{"compound": "sodium silver chloride Na2AgCl3", "space_group": "Fmmm", "method": "MACE-MPA-0 (machine-learned potential)", "unit-cell volume (24 atoms) [Å³]": 547.8}
{"compound": "sodium thallium platinum oxide NaTlPtO4", "space_group": "Imma", "method": "r2SCAN", "unit-cell volume [Å³]": 396.2, "number of atoms in the cell": 28}
{"compound": "YBr3 (yttrium bromide)", "space_group": "Pm-3m", "method": "PBE", "unit-cell volume (4 atoms) [Å³]": 174.0}
{"compound": "Ba2 Cd1 O2 Se2 Zn1", "space_group": "P3m1", "method": "r2SCAN", "unit-cell volume [Å³]": 194.2, "number of atoms in the cell": 8}
{"compound": "vanadium hafnium tantalum oxide VHfTaO6", "space_group": "P4_2nm", "method": "PBEsol", "unit-cell volume [Å³]": 205.1, "number of atoms in the cell": 18}
{"compound": "Ba6MgAu", "space_group": "I4/mmm", "method": "PBEsol", "unit-cell volume (Z = 2) [Å³]": 731.4}
{"compound": "Bi2 Cl8 Hg3 S2", "space_group": "C2/m", "method": "SevenNet-l3i5+D3(BJ) (machine-learned potential)", "unit-cell volume (Z = 2) [Å³]": 801.7, "volume per atom [Å³]": 26.72}
{"compound": "ScAlN2", "space_group": "Pmm2", "method": "PBEsol", "unit-cell volume [Å³]": 118.2, "number of formula units Z": 3}
{"compound": "O1 S1 Sr2", "space_group": "P4/mmm", "method": "SevenNet-0 (machine-learned potential)", "unit-cell volume [Å³]": 92.17, "number of atoms in the cell": 4}
{"compound": "hafnium tungsten nitride HfW7N12", "space_group": "P-31m", "method": "r2SCAN", "unit-cell volume [Å³]": 225.0, "number of atoms in the cell": 20}
{"compound": "Nb2Ge", "space_group": "P-62m", "method": "r²SCAN-L", "unit-cell volume (9 atoms) [Å³]": 154.7}
{"compound": "Nb4Mo8Ir3Rh intermetallic", "space_group": "Cm", "method": "r2SCAN", "unit-cell volume [Å³]": 507.6, "number of atoms in the cell": 32}
{"compound": "CuCd2GaSe4", "space_group": "I-42m", "method": "r²SCANh", "unit-cell volume (Z = 2) [Å³]": 401.1}
{"compound": "half-Heusler LiCdN", "method": "LDA", "unit-cell volume (Z = 4) [Å³]": 143.0}
{"compound": "Cs2SnBr6 (cesium hexabromostannate)", "space_group": "Fm-3m", "method": "PBE", "unit-cell volume (Z = 4) [Å³]": 1427}
{"compound": "demicheleite-(I) (bismuth sulfoiodide)", "method": "OFR2", "unit-cell volume (Z = 4) [Å³]": 369.6}